{"compound": "C14H12InN5O8", "space_group": "Aea2", "method": "r2SCAN+rVV10", "m*_DOS,h [m_0]": 5.5, "hole effective density of states (Nv) at 300 K [cm^-3]": 3.2e+20, "energy separation between the two highest valence bands [eV]": 0.00}
{"compound": "C7H4AgNO5", "space_group": "P21/c", "method": "r2SCAN+rVV10", "m*_DOS,h [m_0]": 6.6, "hole effective density of states (Nv) at 300 K [cm^-3]": 4.2e+20, "energy separation between the two highest valence bands [eV]": 0.00}
{"compound": "AgLaI4", "space_group": "C2/m", "method": "r2SCAN+rVV10", "m*_DOS,h [m_0]": 1.5, "hole effective density of states (Nv) at 300 K [cm^-3]": 4.6e+19, "energy separation between the two highest valence bands [eV]": 0.39}
{"compound": "VZnCl4", "space_group": "P2/m", "method": "r2SCAN+U+rVV10", "m*_DOS,h [m_0]": 17, "hole effective density of states (Nv) at 300 K [cm^-3]": 1.8e+21, "spacing between the uppermost valence band and the next one of like spin [eV]": 0.01}
{"compound": "C6H4CdN4S2", "space_group": "P21/m", "method": "r2SCAN+rVV10", "m*_DOS,h [m_0]": 3.5, "hole effective density of states (Nv) at 300 K [cm^-3]": 1.7e+20, "energy separation between the two highest valence bands [eV]": 0.00}
{"compound": "C10H14Cu2I2N4Se2", "space_group": "P21/c", "method": "r2SCAN+rVV10", "m*_DOS,h [m_0]": 12, "hole effective density of states (Nv) at 300 K [cm^-3]": 1e+21, "energy separation between the two highest valence bands [eV]": 0.00}
{"compound": "ErPSe4", "space_group": "P-1", "method": "r2SCAN+rVV10", "m*_DOS,h [m_0]": 2.7, "hole effective density of states (Nv) at 300 K [cm^-3]": 1.1e+20, "energy separation between the two highest valence bands [eV]": 0.07}
{"compound": "P2Se3", "space_group": "P21/c", "method": "r2SCAN+rVV10", "m*_DOS,h [m_0]": 3.4, "hole effective density of states (Nv) at 300 K [cm^-3]": 1.6e+20, "energy separation between the two highest valence bands [eV]": 0.00}
{"compound": "GeO", "space_group": "Pca21", "method": "r2SCAN+rVV10", "m*_DOS,h [m_0]": 1.2, "hole effective density of states (Nv) at 300 K [cm^-3]": 3.3e+19, "energy separation between the two highest valence bands [eV]": 1.06}
{"compound": "Sb2S3", "space_group": "P21/m", "method": "r2SCAN+rVV10", "m*_DOS,h [m_0]": 1.2, "hole effective density of states (Nv) at 300 K [cm^-3]": 3.2e+19, "energy separation between the two highest valence bands [eV]": 0.13}
{"compound": "Te2SO7", "space_group": "Pmn21", "method": "r2SCAN+rVV10", "m*_DOS,h [m_0]": 2.9, "hole effective density of states (Nv) at 300 K [cm^-3]": 1.2e+20, "energy separation between the two highest valence bands [eV]": 0.36}
{"compound": "AuBiO3", "space_group": "Pnma", "method": "r2SCAN+rVV10", "m*_DOS,h [m_0]": 16, "hole effective density of states (Nv) at 300 K [cm^-3]": 1.7e+21, "energy separation between the two highest valence bands [eV]": 0.00}
{"compound": "alpha-Tl2TeO3", "method": "r2SCAN+rVV10", "m*_DOS,h [m_0]": 1.4, "hole effective density of states (Nv) at 300 K [cm^-3]": 4.1e+19, "energy separation between the two highest valence bands [eV]": 0.02}
{"compound": "W2AgO2F9", "space_group": "P2/c", "method": "r2SCAN+rVV10", "m*_DOS,h [m_0]": 31, "hole effective density of states (Nv) at 300 K [cm^-3]": 4.4e+21, "energy separation between the two highest valence bands [eV]": 0.00}
{"compound": "PO2", "space_group": "P21/m", "method": "r2SCAN+rVV10", "m*_DOS,h [m_0]": 2.1, "hole effective density of states (Nv) at 300 K [cm^-3]": 7.4e+19, "energy separation between the two highest valence bands [eV]": 0.00}
{"compound": "Hg2IBr3", "space_group": "Pmm2", "method": "r2SCAN+rVV10", "m*_DOS,h [m_0]": 3.1, "hole effective density of states (Nv) at 300 K [cm^-3]": 1.4e+20, "energy separation between the two highest valence bands [eV]": 0.12}